{"formula": "VNb2Ra3O9", "sg": "P-3m1", "xc": "r2SCAN+U", "sizes of spin moments (with spin-orbit coupling, V) [μB]": 2.12}
{"formula": "FeZrP", "sg": "P4/nmm", "xc": "DFT-r2SCAN", "states at the Fermi level per eV per atom of its element (Zr 4d)": 0.37, "states at the Fermi level per eV per atom of its element (Fe 3d)": 0.32, "states at the Fermi level per eV per atom of its element (P 3p)": 0.060}
{"formula": "V2WMn2", "sg": "R-3m", "xc": "DFT-HSE06", "density of states within about 0.2 eV of the Fermi level [states/eV per atom]": 0.539, "shear modulus (Hill average) [GPa]": 127.4, "Young's modulus (Hill average) [GPa]": 328.9, "elastic constant C11 [GPa]": 423.5, "elastic constant C12 [GPa]": 162.8, "elastic constant C13 [GPa]": 189.3}
{"formula": "VTiLa2O6 (010) surface", "sg": "P21/c", "case": "top layer O, then O and La, from the bulk band edges", "xc": "r2SCAN+U", "surface electron affinity [eV]": 2.45}
{"formula": "K2Mn(SeO4)2·2H2O", "sg": "P-1", "xc": "r2SCAN+U", "remark": "without LO-TO splitting", "top optical phonon [cm⁻¹]": 3554}
{"formula": "TbSF", "sg": "P4/nmm", "xc": "DFT-r2SCAN", "bulk modulus [GPa]": 117}
{"formula": "amorphous SiSrON (39.9 at.% Si, 3 at.% Sr, 5.7 at.% O and 51.4 at.% N)", "xc": "r2SCAN with HSE06's shift", "remark": "a learned potential made the glass", "theoretical Tauc gap [eV]": 4.617, "refractive index at 633 nm": 1.990}
{"formula": "SnC5Si2", "sg": "I-4", "xc": "GFN1-xTB (tight binding)", "lowest optical phonon at the zone centre (negative if imaginary) [cm⁻¹]": 231.4}